KYO2 (R-3m), on the lattice of KLaO2
functional: GGA-PBEsol
Voigt–Reuss–Hill shear modulus: 36.51 GPa
VRH Young's modulus: 85.42 GPa
elastic constant C11: 123.7 GPa
elastic constant C12: 21.70 GPa
elastic constant C13: 6.63 GPa

Fe2Mo3O12 (Imm2)
functional: r2SCAN+U
calculated density: 3.76 g/cm³